Computed values

With r2SCAN+rVV10, we obtain for Pb3RaSe4 in No. 65 a number of electrons in occupied 6s states per Pb atom of 2.0, a centroid of the occupied Pb 6s PDOS (E_VBM = 0) of -7.19 eV, a number of electrons in occupied 6p states per Pb atom of 1.6, a number of electrons in occupied 4p states per Se atom of 4.8 and a centroid of the occupied Se 4p PDOS (E_VBM = 0) of -1.78 eV.

Calculations on Ni2La2GeSi in No. 187 with DFT-r2SCAN yield a number of electrons in occupied 4s states per Ge atom of 1.4, a centroid of the occupied Ge 4s PDOS (EF = 0) of -8.50 eV, a number of electrons in occupied 4p states per Ge atom of 3.1, a centroid of the occupied Ge 4p PDOS (EF = 0) of -2.35 eV, a number of electrons in occupied 3p states per Si atom of 3.1 and a centroid of the occupied Si 3p PDOS (EF = 0) of -2.29 eV.

Calculations on HgPb3Cs2Br8 in No. 160 with r2SCAN+rVV10 yield a number of electrons in occupied 5p states per Cs atom of 6.0, a centroid of the occupied Cs 5p PDOS (E_VBM = 0) of -7.75 eV, a number of electrons in occupied 6s states per Pb atom of 2.0, a centroid of the occupied Pb 6s PDOS (E_VBM = 0) of -6.72 eV, a number of electrons in occupied 6p states per Pb atom of 1.4 and a number of electrons in occupied 5d states per Hg atom of 10.

With DFT-r2SCAN, we obtain for GaNi2Ba2 in No. 15 a number of electrons in occupied 5p states per Ba atom of 6.0, a centroid of the occupied Ba 5p PDOS (EF = 0) of -13.92 eV, a number of electrons in occupied 3d states per Ni atom of 9.0, a centroid of the occupied Ni 3d PDOS (EF = 0) of -1.46 eV, a number of electrons in occupied 4s states per Ga atom of 1.5 and a centroid of the occupied Ga 4s PDOS (EF = 0) of -6.45 eV.

With DFT-r2SCAN, we obtain for CuPt4Y in No. 216 a number of electrons in occupied 4d states per Y atom of 2.1, a centroid of the occupied Y 4d PDOS (EF = 0) of -2.90 eV, a number of electrons in occupied 5d states per Pt atom of 9.0, a centroid of the occupied Pt 5d PDOS (EF = 0) of -3.36 eV, a number of electrons in occupied 3d states per Cu atom of 9.8 and a centroid of the occupied Cu 3d PDOS (EF = 0) of -1.87 eV.

Calculations on TaCu2AgSe4 in No. 111 with r2SCAN+rVV10 yield a number of electrons in occupied 4d states per Ag atom of 9.8, a centroid of the occupied Ag 4d PDOS (E_VBM = 0) of -4.01 eV, a number of electrons in occupied 3d states per Cu atom of 9.7, a centroid of the occupied Cu 3d PDOS (E_VBM = 0) of -2.28 eV, a number of electrons in occupied 5d states per Ta atom of 4.0 and a number of electrons in occupied 4p states per Se atom of 4.6.

Calculations on Rh6YSb4 in No. 187 with DFT-r2SCAN yield a number of electrons in occupied 4d states per Y atom of 2.1, a centroid of the occupied Y 4d PDOS (EF = 0) of -2.99 eV, a number of electrons in occupied 4d states per Rh atom of 8.5, a centroid of the occupied Rh 4d PDOS (EF = 0) of -2.69 eV, a number of electrons in occupied 5s states per Sb atom of 1.5 and a centroid of the occupied Sb 5s PDOS (EF = 0) of -10.70 eV.

Calculations on SnPt3Sr2Ge4 in No. 115 with DFT-r2SCAN yield a number of electrons in occupied 4s states per Ge atom of 1.5, a centroid of the occupied Ge 4s PDOS (EF = 0) of -8.87 eV, a number of electrons in occupied 4p states per Ge atom of 3.0 and a centroid of the occupied Ge 4p PDOS (EF = 0) of -3.54 eV.

Calculations on AuRb2I8 in No. 12 with r2SCAN+rVV10 yield a number of electrons in occupied 4p states per Rb atom of 6.0, a centroid of the occupied Rb 4p PDOS (EF = 0) of -10.38 eV, a number of electrons in occupied 5d states per Au atom of 9.4, a centroid of the occupied Au 5d PDOS (EF = 0) of -4.29 eV, a number of electrons in occupied 5p states per I atom of 5.2 and a centroid of the occupied I 5p PDOS (EF = 0) of -1.87 eV.

Calculations on CuPdP2O7 in C2 with r2SCAN+U yield a number of electrons in occupied 3d states per Cu atom of 9.1, a centroid of the occupied Cu 3d PDOS (E_VBM = 0) of -4.22 eV, a number of electrons in occupied 4d states per Pd atom of 8.6, a centroid of the occupied Pd 4d PDOS (E_VBM = 0) of -1.25 eV, a number of electrons in occupied 3p states per P atom of 1.1 and a centroid of the occupied P 3p PDOS (E_VBM = 0) of -6.73 eV.

Calculations on PaCrLi4O6 in No. 5 with r2SCAN+U yield a number of electrons in occupied 2p states per O atom of 4.9 and a centroid of the occupied O 2p PDOS (E_VBM = 0) of -2.80 eV.

With r2SCAN+U, we obtain for Ti5Ca3O12 in No. 15 a number of electrons in occupied 3d states per Ti atom of 2.1, a centroid of the occupied Ti 3d PDOS (E_VBM = 0) of -4.76 eV, a number of electrons in occupied 2p states per O atom of 5.0 and a centroid of the occupied O 2p PDOS (E_VBM = 0) of -4.75 eV.